pyrochlore lanthanum hafnate by r2SCAN -> volume of the unit cell (88 atoms) 1249 Å³
manganese distannide [I4/mmm] by r2SCAN (remark: not the ground state) -> volume of the unit cell (6 atoms) 136.6 Å³
Ge$_2$SiAs$_3$ [C2/m] by r2SCAN -> volume of the unit cell 593.5 Å³, number of formula units Z 4, volume per atom 24.73 Å³
MgTl2Cl4 [C2/m] by r2SCAN -> volume of the unit cell 374.3 Å³, number of formula units Z 2, volume per atom 26.73 Å³
TlCuIrBr$_6$ [C2] by r2SCAN+rVV10 -> volume of the unit cell 531.4 Å³, number of atoms in the cell 18
ThUPt$_4$ [P4/nmm] by r2SCAN -> volume of the unit cell (12 atoms) 244.6 Å³
LaAl3Ge [I4mm] by PBE -> volume of the unit cell 209.9 Å³, number of atoms in the cell 10, volume per atom 20.99 Å³
K2VO2N [Cmce] by r2SCAN+rVV10 -> volume of the unit cell 805.9 Å³, number of atoms in the cell 48
CaSnS$_2$ [R$\bar{3}$m] by vdW-DF3-opt2 -> volume of the unit cell (hexagonal axes, Z = 3) 286.8 Å³
Gd$_6$PtAg$_{12}$Al$_4$ [Im$\bar{3}$m] by PBE+U -> volume of the unit cell 981.6 Å³, number of formula units Z 2
YLiSSe [Cmm2] by r2SCAN -> volume of the unit cell 361.7 Å³, number of formula units Z 4, volume per atom 22.60 Å³
NiRhO$_4$ [I4$_1$md] by r2SCAN+U -> volume of the unit cell (24 atoms) 235.4 Å³